First-principles data

Ga₂NiLa(010) slab [Cmcm, no. 63] / RPBE (remark: on (010), nearest to Ga and La) / RPBE activation energy for NH₃ dissociation from the gas phase: 0.24 eV / dissociation barrier of adsorbed NH₃ (RPBE): 0.80 eV / RPBE transition-state energy for NH₃ dissociation: 0.24 eV / dissociative chemisorption energy of NH₃ with fragments on neighbouring sites at the RPBE level: -1.07 eV